DFT results

R-3m PdCoO2(0001) on Fm-3m Yb(111) / r2SCAN+rVV10 / work of separation: 5.49 J/m² / shortest distance across: 2.12 Å
Mg2NF (001) covered by tetragonal germanium dioxide (100) / r2SCAN+rVV10 / work of separation: 1.12 J/m² / shortest distance across: 1.88 Å / interface dipole: 2.56 eV
Ni3Sn4 (20-1) covered by niobium diarsenide (001) / r2SCAN+rVV10 / work of separation: 2.27 J/m² / shortest distance across: 2.38 Å / contact potential: -0.43 eV
CaIn2P2 (0001) covered by barium hexafluorosilicate (11-20) / r2SCAN+rVV10 / work of separation: 0.518 J/m² / shortest distance across: 2.54 Å / interface dipole: -0.704 eV
cubic zirconia (111) covered by silicon triboride (110) / r2SCAN+rVV10 / work of separation: 1.81 J/m² / shortest distance across: 1.43 Å / interface dipole: 0.404 eV
Bi2Al4O9 (010) covered by calcium fluoride (110) / r2SCAN+rVV10 / work of separation: 0.489 J/m² / shortest distance across: 2.49 Å / interface dipole: 0.351 eV
Fm-3m Ag(111) on Im-3m W(111) / r2SCAN+rVV10 / work of separation: 2.80 J/m² / shortest distance across: 2.66 Å / contact potential: 0.193 eV
zinc thioaluminate (111) covered by nickel arsenide (10-11), lattice match 2 / r2SCAN+rVV10 (remark: this method failed a lab check: work of separation) / work of separation: 1.56 J/m²
I4/mcm TlSe(100) on Cmme Pb2OClF(001) / r2SCAN+rVV10 / work of separation: 0.37 J/m² / shortest distance across: 2.65 Å / interface dipole: -0.08 eV
gold (111) covered by praseodymium hexaboride (111) / r2SCAN+rVV10 / work of separation: 1.98 J/m² / shortest distance across: 2.36 Å / contact potential: -1.08 eV
lithium arsenide (0001) covered by strontium selenide (100) / r2SCAN+rVV10 / work of separation: 0.47 J/m² / shortest distance across: 2.52 Å / interface dipole: 0.08 eV
dimolybdenum carbide (110) covered by lithium (110) / r2SCAN+rVV10 / work of separation: 2.40 J/m² / work of adhesion (at most twice the metal's surface energy): 1.10 J/m² / contact angle: 0 degrees / spacing: 1.51 Å
lutetium niobate (22-1) covered by KInTe2 (110) / r2SCAN+rVV10 / work of separation: 0.349 J/m² / shortest distance across: 2.59 Å / interface dipole: -1.30 eV
P63mc InN(10-10) on R-3m Ba3Nb2O8(0001) / r2SCAN+rVV10 / work of separation: 0.99 J/m² / shortest distance across: 2.23 Å / interface dipole: 3.18 eV
Fm-3m KCl(110) on I-42d CuGaTe2(110) / r2SCAN+rVV10 / work of separation: 0.43 J/m² / shortest distance across: 2.48 Å / interface dipole: -2.01 eV
cadmium tin phosphide (101) covered by aluminum antimonide (110) / r2SCAN+rVV10 / work of separation: 0.96 J/m² / shortest distance across: 2.30 Å / interface dipole: 0.48 eV